At the DFT (r2SCAN) level, tetragonal Cr$_{2}$RhPt [No. 119] shows an electronic DOS at the Fermi energy of 1.03 per eV per atom.
According to DFT (r2SCAN), tetragonal Fe$_{2}$Rh$_{9}$Zn [No. 123] has an electronic DOS at the Fermi energy of 0.88 per eV per atom.
At the r²SCAN+rVV10 level, tetragonal Ba$_{4}$Zn$_{3}$Bi$_{8}$ [No. 115] shows an electronic DOS at the Fermi energy of 0.45 per eV per atom.
According to DFT (r2SCAN), cubic ErMnNi$_{4}$ [No. 216] has an electronic DOS at the Fermi energy of 0.82 per eV per atom.
According to DFT (r2SCAN), orthorhombic Mg$_{4}$Ag$_{5}$ [No. 71] has an electronic DOS at the Fermi energy of 0.28 per eV per atom.
According to r²SCAN+rVV10, monoclinic La$_{4}$SnSeS$_{2}$ [No. 10] has an electronic DOS at the Fermi energy of 0.40 per eV per atom.
According to DFT (r2SCAN), tetragonal V$_{2}$Fe$_{2}$Co$_{2}$GeSi [No. 115] has an electronic DOS at the Fermi energy of 0.30 per eV per atom.
At the DFT (r2SCAN) level, orthorhombic Y$_{3}$MgC$_{4}$ [No. 71] shows an electronic DOS at the Fermi energy of 0.29 per eV per atom.